Ge₅C₃ [#215] / DFT (PBEsol) / conventional cell volume (8 atoms): 116.4 Å³
Cd2ZnSe3 [Cc] / MACE-MPA-0 (machine-learned potential) / cell volume V (Z = 4): 669.0 Å³ / volume per atom: 27.87 Å³
Ba3ScMn2O9 [P-3m1] / r2SCAN meta-GGA (remark: not the ground state) / unit cell volume (Z = 1): 191.3 Å³
MgPt2Sn2 [P-4m2] / DFT (PBEsol) / cell volume V (5 atoms): 116.4 Å³
Zr3Ru3Si2Ge [P-62c] / DFT (PBEsol) / unit cell volume (Z = 2): 283.6 Å³
MgCN2 [P63/mmc] / N12 / unit-cell volume (8 atoms): 84.49 Å³ / volume per atom: 10.56 Å³
RuFe [#129] / DFT (PBEsol) / volume of the unit cell (8 atoms): 96.91 Å³ / volume per atom: 12.11 Å³
AuIr₇Co [#164] / r2SCAN meta-GGA / unit cell volume: 257.0 Å³ / number of atoms in the cell: 18 / volume per atom: 14.28 Å³
antiperovskite AlGd₃C / r2SCAN meta-GGA / unit cell volume: 120.5 Å³ / number of formula units Z: 1 / volume per atom: 24.10 Å³
pyrochlore Ta₂Ca₂O₇ / MACE-MPA-0 (machine-learned potential) / conventional cell volume: 1176 Å³ / number of atoms in the cell: 88
Ba₃CsSi₄ [#11] / DFT (PBE) / unit-cell volume (16 atoms): 536.8 Å³
CsRbLi4I6 [C2/m] / DFT (PBEsol) / volume of the conventional unit cell: 845.9 Å³ / number of atoms in the cell: 24